Crystal, Symmetry, Theory, Result
Li6AsO5I, F-43m, WC, unit cell volume 633.0 Å³; number of formula units Z 4
MgCdSc3Ag, "I4/mmm, no. 139", DFT-r2SCAN, volume of the unit cell (24 atoms) 515.9 Å³; volume per atom 21.50 Å³
Pd2Sn, Pnma, DFT-r2SCAN, cell volume 202.1 Å³; number of atoms in the cell 12
fluorite-type Al2Cu, -, EAM (force field), conventional cell volume (12 atoms) 204.2 Å³
MoReO6, P4/nmm, r2SCAN+U, cell volume (Z = 2) 215.8 Å³; volume per atom 13.49 Å³
Li5Nb3O6F3, "P-62m, no. 189", DFT-r2SCAN, unit cell volume (Z = 1) 169.7 Å³
KLaTe2, "R-3m, no. 166", PET-OMat-S (machine-learned potential), volume of the conventional unit cell (hexagonal axes) 476.5 Å³; number of formula units Z 3
Y2SnTe7, "Cmmm, no. 65", optB86b-vdW, cell volume V (Z = 2) 615.2 Å³
praseodymium calcium oxyborate, "Cm, no. 8", HSE06+D3, volume of the unit cell 450.7 Å³; number of formula units Z 2
RbIF2, "Pa-3, no. 205", r2SCAN+rVV10, unit cell volume (Z = 4) 395.4 Å³; volume per atom 24.71 Å³
YSc2In3N6, "P-3m1, no. 164", DFT-PBEsol, cell volume V (12 atoms) 148.4 Å³
Zr3Te2Se, "R32, no. 155", DFT-r2SCAN, unit-cell volume (hexagonal axes) 412.8 Å³; number of atoms in the cell 18; volume per atom 22.94 Å³
Zr3Pt3Ge2C, "I-4m2, no. 119", r2SCAN+rVV10, unit cell volume (Z = 2) 332.9 Å³
gallium antimonate, "P21/c, no. 14", DFT-HSE06, volume of the unit cell (Z = 2) 129.4 Å³
solid hydrogen peroxide (HO), -, r2SCAN+D3(BJ), volume of the unit cell 118.6 Å³; number of atoms in the cell 16; volume per atom 7.410 Å³
TaNb4P5, "C2/m, no. 12", optB88-vdW, conventional cell volume 332.1 Å³; number of formula units Z 2
L21 Ru2NbAl, -, DFT-r2SCAN, unit cell volume 233.1 Å³; number of atoms in the cell 16
RaSiO3, "R-3m, no. 166", DFT-r2SCAN, unit-cell volume (hexagonal axes) 565.2 Å³; number of atoms in the cell 45; volume per atom 12.56 Å³
V3Te, "Pm-3m, no. 221", DFT (LDA), unit cell volume 57.25 Å³; number of formula units Z 1; volume per atom 14.31 Å³
La4SeS3F4, Fmm2, DFT-r2SCAN, unit cell volume (Z = 4) 974.4 Å³
K4NO4(NO3), "Cm, no. 8", DFT-r2SCAN, volume of the unit cell 401.2 Å³; number of atoms in the cell 26; volume per atom 15.43 Å³
Pb2HfZrO6, "P4/mmm, no. 123", PET-OMat-S (machine-learned potential), volume of the unit cell (10 atoms) 145.0 Å³
CaMn2NP, Cmcm, DFT-PBEsol, cell volume 247.0 Å³; number of formula units Z 4; volume per atom 12.35 Å³
AuIn3, "Pmmn, no. 59", DFT-PBEsol, cell volume 184.0 Å³; number of atoms in the cell 8; volume per atom 23.00 Å³
Rb2UO4, I4/mmm, PET-OMat-S (machine-learned potential), cell volume (14 atoms) 272.9 Å³
TiTa8, "I4/mmm, no. 139", DFT-PBEsol, unit-cell volume (18 atoms) 315.0 Å³
Cd3Mg2Te5, "R3m, no. 160", DFT-PBEsol, unit cell volume (hexagonal axes) 1015 Å³; number of atoms in the cell 30; volume per atom 33.85 Å³
costibite cobalt antimony sulfide, -, optB88-vdW, unit cell volume (6 atoms) 104.3 Å³; volume per atom 17.39 Å³
zinc tantalate, "P42/mnm, no. 136", BLYP, unit cell volume 218.5 Å³; number of atoms in the cell 18
CsRbNa2Zr2O6, "Amm2, no. 38", MACE-MPA-0 (machine-learned potential), volume of the unit cell (24 atoms) 434.1 Å³; volume per atom 18.09 Å³
ZrGa2, "P6/mmm, no. 191", rSCAN, volume of the unit cell (Z = 1) 52.91 Å³; volume per atom 17.64 Å³
La10Al4Ge11, "C2/m, no. 12", DFT-r2SCAN, volume of the unit cell 1237 Å³; number of formula units Z 2